Simulation summary

- La3SbN2 (Pmmn): DFT (r2SCAN) vibrational free energy (50 K) 35 meV/atom, vibrational free energy (100 K) 30 meV/atom, vibrational free energy (200 K) 9 meV/atom, vibrational free energy (298 K) -22 meV/atom, vibrational free energy (600 K) -159 meV/atom, vibrational free energy (1000 K) -399 meV/atom
- N₈Na₂TaW₅ (P-6m2): DFT (r2SCAN) shear modulus 151 GPa, Young's modulus 376 GPa